{"formula": "monoclinic MnVInB2", "sg": "C2/m, #12", "xc": "revTPSS", "remark": "another spin order may be lower", "total magnetic moment [μB per formula unit]": 0.79}
{"formula": "hexagonal TiNiSi", "sg": "P6_3mc, #186", "xc": "r2SCAN", "magnetic moment [μB per formula unit]": 0.00}